{"compound": "Au4Ge3P5", "space_group": "#1", "method": "r2SCAN", "cell volume V (Z = 3) [Å³]": 708.5, "volume per atom [Å³]": 19.68}
{"compound": "Cs-Rb-Bi compound CsRb2Bi", "space_group": "#225", "method": "HSE12s", "cell volume V [Å³]": 757.5, "number of formula units Z": 4}